Formula & Space group & System & Theory & Remark & Result \\
\hline
K₄BeAs₂ & R3̄m, No. 166 & - & r2SCAN with the gap of HSE06, with independent particles & - & highest principal refractive index n_max (1550 nm) 2.44 \\
TiVSb & Pmmn, No. 59 & - & r²SCAN & The state that began with all its spins parallel has lost its moments, and lies 78 meV per spin above this order in r2SCAN, which is far less than parallel spins do in the model. So its spins don't follow the model, and none of these values can be relied on & antiferromagnetic-to-paramagnetic transition temperature 1080 K; molecular-field ordering temperature 1650 K; paramagnetic Curie temperature θ_p -1490 K; total magnon bandwidth W_mag 736 meV; speed of the fastest magnons 270 km/s; velocity of the slowest spin waves 160 km/s \\
Sr2TaN3 & C2/c & S on N's site, site 8f at 0.17 0.34 0.37 & r2SCAN with HSE06 band edges & - & spectral width of the emission at T = 300 K (h⁺ capture, initial q = 0) 0.54 eV \\
SnSi₂Ge₃ & Cm, No. 8 & biaxially strained by +2% in the (001) plane & GFN1-xTB (tight binding) & - & volume per atom 25 A^3/atom \\
Ti₂NiPtCu₂Al₂ & P4̄m2, No. 115 & - & r²SCAN & - & modulus of rigidity (G) 59.2 GPa; Young's modulus 159 GPa; transverse contraction ratio 0.35; density 8.10 g cm⁻³; inverse volume compressibility 172 GPa; universal anisotropy index A^U 3.0 \\
CaLaAgSi₃ & Fmmm, No. 69 & - & r²SCAN & - & R(450 nm) 44 %; R(550 nm) 45 %; R(633 nm) 38 %; R(650 nm) 38 % \\
mullite-type Bi₂Al₄O₉ & - & calculated at 600 K & r²SCAN & - & force from third-order IFCs as % of that from second-order IFCs at classical thermal displacements 18; 4ph percentage of the scattering rate of heat-carrying modes 9; percentage contribution of tunneling to thermal conductivity 17 \\
CsBiS2 & R-3m & - & r2SCAN+rVV10 & - & m_e* in the ab plane 0.20 m_0; effective electron mass in the c direction 1.7 m_0 \\
C₇H₃N₂O₆Rb & C2/c, No. 15 & - & r2SCAN and r2SCAN+rVV10 & - & static relative permittivity 4 \\
Cs₂CaCuCl₆ & I4/mmm, No. 139 & - & r2SCAN+rVV10 & - & electron band mass 6.80 m_0 \\
LuCuS2 & P3m1 & (10-12) surface, ending in S over Cu, from the bulk band edges & HSE06 & - & conduction band minimum below the vacuum level 3.1 eV \\
Y₂MnSnO₆ & R3, No. 146 & - & r2SCAN+U & - & antiferromagnetic-to-paramagnetic transition temperature 2.3 K; molecular-field ordering temperature 5.1 K; paramagnetic Curie temperature θ_p -13 K; total magnon bandwidth W_mag 0.97 meV; speed of the fastest magnons 0.60 km/s; velocity of the slowest spin waves 0.17 km/s \\